Simulation summary

compound & space group & theory & remark & result \\
\hline
Cd$_{2}$Cr$_{2}$MnO$_{8}$ & Cm & PBE+U & another spin order may be lower & magnetic moment 6.99 μB/formula unit \\
Sn$_{7}$Ge$_{3}$ & C2 & r²SCAN & - & net magnetic moment 0.00 μB per formula unit \\
NaZr$_{3}$P$_{4}$ & R$\bar{3}$m & r²SCAN & - & net moment per formula unit 0.00 μB \\
Mg$_{2}$Tl & I4$_{1}$/amd & r²SCAN & - & net moment 0.00 μB/formula unit \\
K$_{2}$NaAlAs$_{2}$ & Ibam & r2SCAN+rVV10 & - & total magnetic moment 0.00 μB per formula unit \\
Hf$_{2}$SnO$_{6}$ & Pnnm & r²SCAN & - & magnetic moment 0.00 μB per formula unit \\
Fe$_{3}$SiTe$_{2}$ & P6$_{3}$/mmc & rVV10 & another spin order may be lower & total spin moment 5.81 μB/formula unit \\
NaRuAlH$_{6}$ & F$\bar{4}$3m & r²SCAN & - & net magnetic moment 0.00 μB per formula unit \\
Pt$_{4}$ZnSi$_{3}$ & Pmn2$_{1}$ & GGA-PBEsol & - & net magnetic moment 0.00 μB per formula unit \\
Sn2TeI2 & R-3m & r2SCAN+rVV10 & - & net moment 0.00 μB/formula unit \\
NaAlGe$_{2}$P$_{4}$ & I$\bar{4}$ & r²SCAN & - & net moment 0.00 μB/formula unit \\
CrHf$_{15}$N$_{8}$ & Imm2 & r²SCAN & - & total spin moment 0.00 μB/formula unit \\
NiPtAl$_{2}$ & Fm$\bar{3}$m & GGA-PBE & - & magnetic moment per formula unit 0.00 μB \\
Ru$_{2}$Ga$_{2}$Al & I4/mmm & r²SCAN & - & total magnetic moment 0.00 μB/formula unit \\
Cs$_{3}$BO$_{3}$ (cesium orthoborate) & R$\bar{3}$c & r²SCAN & - & magnetic moment per formula unit 0.00 μB \\
CoP$_{2}$ (cobalt diphosphide) & P2$_{1}$/c & r²SCAN & - & net moment 0.00 μB/formula unit \\
AgVO$_{3}$ (silver vanadium trioxide) & R3c & r2SCAN+U & - & total spin moment 0.00 μB/formula unit \\
Sr$_{3}$Ir$_{4}$Zn$_{2}$ & C2/m & r²SCAN & - & total spin moment per formula unit 0.00 μB \\
Ni$_{9}$ZnSb$_{2}$ & P4/mmm & LDA & - & total spin moment 0.03 μB per formula unit \\
FeNi$_{2}$P$_{2}$ & P$\bar{4}$m2 & r²SCAN & - & net magnetic moment 0.00 μB/formula unit \\
Li$_{2}$MgGeS$_{4}$ & I$\bar{4}$ & r²SCAN & - & magnetic moment per formula unit 0.00 μB \\
Fe$_{3}$Pt$_{13}$ & Amm2 & r²SCAN & - & magnetic moment 15.15 μB/formula unit \\
Ga$_{2}$CrO$_{6}$ & P$\bar{3}$1m & r2SCAN+rVV10 & - & total spin moment per formula unit 0.00 μB \\
Mg$_{24}$HgZn$_{7}$O$_{32}$ & Pm$\bar{3}$m & r²SCAN & - & total spin moment 0.00 μB/formula unit \\
SnGeS$_{2}$ & Pmc2$_{1}$ & HSE06 & - & magnetic moment per formula unit 0.00 μB \\
hexagonal HoFe3B2 & P6/mmm, #191 & GGA-PBEsol & other calculations of this phase find no net moment & total spin moment 6.91 μB per formula unit \\
tetragonal CaSnN2 & I-42d, #122 & r2SCAN+rVV10 & - & net magnetic moment 0.00 μB per formula unit \\
SnNb$_{2}$O$_{7}$ & P2$_{1}$/c & r2SCAN+rVV10 & - & total magnetic moment 0.00 μB per formula unit \\
Bi$_{2}$IrO$_{6}$ & R$\bar{3}$ & r²SCAN & - & magnetic moment 0.00 μB/formula unit \\
FeInSe$_{2}$ & C2/m & r2SCAN+rVV10 & - & net magnetic moment 0.00 μB per formula unit \\
γ′-Fe$_{4}$C & - & SCAN & - & total magnetic moment 10.38 μB/formula unit \\
MgScSbO$_{5}$ & P2$_{1}$/c & r²SCAN & - & net magnetic moment 0.00 μB/formula unit \\